MoFe2Pt5 (space group Pbam) was studied in r²SCAN, where its density of states at the Fermi energy equals 0.63 per eV per atom. Within r²SCAN+rVV10 with HSE06 band edges, the hexagonal C(0001)/SrH2(001) interface (remark: this method failed a lab check: a barrier's change between two metals on one substrate) is found to have an electron Schottky barrier of 3.71 eV and a hole Schottky barrier of 0.501 eV. Mg3Ni2Ge3 (space group Cmcm) was studied in r²SCAN, where its enthalpy of formation equals -0.31 eV/atom. Within M05, monocalcium gallate (CaGa2O4) (space group P2_1/m, No. 11) (on the lattice of CaAl2O4) is found to have a calculated VBM–CBM gap of 6.80 eV. Within r²SCAN, Ca1 Ge1 O5 Pb1 (space group C2/c, No. 15) is found to have a number of electrons in occupied 4p states per Ge atom of 1.0, a VBM-referenced center of mass of the occupied Ge 4p partial DOS of -3.45 eV, a number of electrons in occupied 2p states per O atom of 5.0 and a VBM-referenced center of mass of the occupied O 2p partial DOS of -1.84 eV. Within BEEF-vdW, Li1 Te2 V1 (space group P6_3/mmc, No. 194) (+2% biaxial strain in the (0001) plane) (remark: doubtful: the result may have an error that comes from the set-up or the analysis) is found to have a softest optical mode frequency at q = 0 (negative if unstable) of -75.43 cm-1. Al2 Ga4 O9 (space group P-3c1, No. 165) was studied in r²SCAN, where its enthalpy of formation equals -2.47 eV/atom. Cu1 In3 P2 Te2 (space group P-4m2, No. 115) was studied in HSE, where its calculated minimum direct band gap equals 0.81 eV.